Simulation summary

| compound | space group | case | functional | result |
|---|---|---|---|---|
| YBiO3 | Pnma | N_O, position 8d, fractional coordinates 0.18, 0.57, 0.66, growth limit with the lowest E_form for this defect | r2SCAN with HSE06 band edges | defect formation energy ΔHD,q (q = +3, EF = EV) 2.10 eV; defect formation energy ΔHD,q (q = +2, EF = EV) 2.44 eV; defect formation energy ΔHD,q (q = 0, EF = EV) 3.82 eV; defect formation energy ΔHD,q (q = -1, EF = EV) 4.62 eV |
| MgTi14O25 | C2/c | - | HSE06 | calculated band gap Eg 1.16 eV |